When NiP4F12 [I-43m] is calculated with r2SCAN+rVV10, the ρ is 2.32 g/cc, the decomposition energy (negative if stable) is 21 meV per atom and the E_coh is 4.23 eV per atom.
When RbSb2Se4 [P-1] is calculated with r2SCAN+rVV10, the occupied Se 4p band center relative to the valence band maximum is -2.49 eV.
When CsLiHgSe2 [I-4m2] is calculated with HSE06, the a is 4.412 Å, the lattice parameter c is 14.89 Å, the ρ is 5.708 g/cc and the average nearest-neighbor distance ⟨d_NN⟩ is 2.913 Å.
We ran r²SCAN on Ir2Ni3 [R-3m] and found that its L* is 87, its a* (CIELAB colour) is 1 and its CIELAB chroma C* is 1.